Calculated properties

r2SCAN gives VRh₂Cu in Pmmn a L* of 85, an a* coordinate in CIELAB color space of -1, a CIELAB b* of -3 and a C* of 3. r2SCAN gives NbV₂B₆ in P6/mmm a L* of 80, an a* coordinate in CIELAB color space of 0.00, a CIELAB b* of 13 and a C* of 13. r2SCAN gives Mg₅Ni₆Ge in Immm a L* of 75, an a* coordinate in CIELAB color space of 6, a CIELAB b* of 5 and a C* of 8. r2SCAN predicts that La2Pd2Al in C2/c has a L* of 80, an a* coordinate in CIELAB color space of -1, a CIELAB b* of 14 and a C* of 15.